First-principles data

Task: estimate the DFT-r2SCAN result for the (100) surface of FeRhAl2 (space group I4/mmm).
Answer: surface energy 2.04 J/m²

Task: estimate the r²SCAN+rVV10 result for the (111) facet of C<sub>2</sub>SO<sub>4</sub>F<sub>4</sub> (space group P2<sub>1</sub>/c, no. 14).
Answer: surface energy 0.12 J/m²

Q: What does r²SCAN+rVV10 give for the (100) facet of Li<sub>2</sub>GeTe<sub>3</sub> (space group Cmc2<sub>1</sub>, no. 36)?
A: The surface energy is 0.28 J/m².

Q: What does DFT-r2SCAN give for the (10-10) facet of Ca<sub>3</sub>Si<sub>2</sub>Te<sub>6</sub> (space group P-31c, no. 163)?
A: The surface energy is 0.46 J/m².

Q: What does DFT-r2SCAN give for the (131) facet of V<sub>3</sub>GaO (space group Cmcm, no. 63)?
A: The surface energy is 1.71 J/m².

Q: What does r²SCAN+rVV10 give for the (001) facet of BaPd<sub>2</sub>S<sub>4</sub> (space group P2<sub>1</sub>/m, no. 11)?
A: The surface energy is 0.78 J/m².

Task: estimate the DFT-r2SCAN result for the (110) facet of TiCoPt (space group P4/nmm, no. 129).
Answer: surface energy 1.80 J/m²

Q: What does DFT-r2SCAN give for the (01-11) facet of Rb<sub>2</sub>PbF<sub>6</sub> (space group P-3m1, no. 164)?
A: The surface energy is 0.19 J/m².

Q: What does DFT-r2SCAN give for the (111) surface of ScAsS (space group P4/nmm)?
A: The surface energy is 0.62 J/m².

Q: What does DFT-r2SCAN give for the (102) facet of RhPd<sub>2</sub>Be<sub>3</sub> (space group P4/mmm, no. 123)?
A: The surface energy is 2.29 J/m².

Q: What does r²SCAN+rVV10 give for the (010) facet of Hg<sub>2</sub>In<sub>5</sub>Te<sub>2</sub> (space group Cmce, no. 64)?
A: The surface energy is 0.46 J/m².

Q: What does DFT-r2SCAN give for the (112) surface of Zn2Ga2S5 (space group P1)?
A: The surface energy is 0.59 J/m².

Q: What does DFT-r2SCAN give for the (100) surface of Cs2LiTlF6 (space group Fm-3m)?
A: The surface energy is 0.33 J/m².

Task: estimate the DFT-r2SCAN result for the (10-11) facet of AgAu<sub>3</sub>Sc<sub>4</sub>O<sub>8</sub> (space group R-3m, no. 166).
Answer: surface energy 0.86 J/m²

Task: estimate the DFT-r2SCAN result for the (10-10) surface of NdAuIn (space group P-62m) (ending in Nd over Au).
Answer: surface energy 1.21 J/m²

Q: What does DFT (LDA) give for the (010) facet of VCr<sub>5</sub> (space group Cmmm, no. 65) (slab thickness = 18.0 Å) (remark: doubtful: it includes the strain energy of another functional's geometry)?
A: The surface energy is 3.81 J/m².

Task: estimate the DFT-r2SCAN result for the (111) facet of Y<sub>6</sub>In<sub>2</sub>N (space group Fm-3m, no. 225) (slab thickness = 16.6 Å).
Answer: surface energy 1.05 J/m²

Task: estimate the DFT-r2SCAN result for the (310) facet of Ti<sub>3</sub>P (space group I-4, no. 82).
Answer: surface energy 2.24 J/m²

Task: estimate the DFT-r2SCAN result for the (101) facet of Cu<sub>3</sub>Si (space group I4/mmm, no. 139) (top layer a half-occupied layer of Si, then Cu).
Answer: surface energy 1.53 J/m²

Q: What does DFT-r2SCAN give for the (001) facet of Bi<sub>4</sub>Ta<sub>18</sub>O<sub>13</sub> (space group P4/mmm, no. 123)?
A: The surface energy is 0.43 J/m².

Q: What does DFT-r2SCAN give for the (20-1) surface of Ag4In3Sb(SeO4)8 (space group C2/m) (remark: may be polar)?
A: The surface energy is 0.66 J/m².

Task: estimate the DFT-HSE06 result for the (100) facet of SrPt<sub>2</sub>ZnGe (space group I-4m2, no. 119) (slab thickness = 6.5 Å) (remark: doubtful: it includes the strain energy of another functional's geometry).
Answer: surface energy 0.95 J/m²

Task: estimate the DFT-r2SCAN result for the (310) surface of CaLa4N4 (space group I4/m).
Answer: surface energy 0.64 J/m²

Q: What does DFT-r2SCAN give for the (112) facet of GaGeAs (space group P4<sub>1</sub>2<sub>1</sub>2, no. 92)?
A: The surface energy is 0.78 J/m².

Task: estimate the DFT-r2SCAN result for the (02-21) facet of Ba<sub>2</sub>Au<sub>12</sub>Ge<sub>7</sub> (space group P-3, no. 147) (remark: perhaps lowered by a distortion).
Answer: surface energy 0.59 J/m²

Task: estimate the DFT-r2SCAN result for the (110) surface of Pd3Te (space group I-4).
Answer: surface energy 0.64 J/m²

Q: What does DFT-r2SCAN give for the (110) facet of Sr<sub>4</sub>Mg<sub>3</sub>Zn<sub>2</sub> (space group C2/m, no. 12) (slab thickness = 4.3 Å)?
A: The surface energy is 0.60 J/m².

Q: What does DFT-r2SCAN give for the (111) facet of c-TiS<sub>2</sub> (top layer a half-occupied layer of Ti, then 4 S)?
A: The surface energy is 0.63 J/m².

Task: estimate the DFT-r2SCAN result for the (001) surface of HfSnO4 (space group P21212).
Answer: surface energy 1.52 J/m²

Task: estimate the DFT-r2SCAN result for the (20-21) facet of 6H-SiC (remark: may be polar).
Answer: surface energy 3.57 J/m²
Experiment gives SiC (hexagonal, P63mc) a mean surface energy of 3 J/m².

Q: What does DFT-HSE06 give for the (100) surface of BaCo2Ga5 (space group Immm) (4.0 Å film) (remark: doubtful: it includes the strain energy of another functional's geometry)?
A: The surface energy is 1.04 J/m².

Q: What does DFT-r2SCAN give for the (10-12) facet of HfCrB<sub>4</sub> (space group P6/mmm, no. 191)?
A: The surface energy is 2.62 J/m².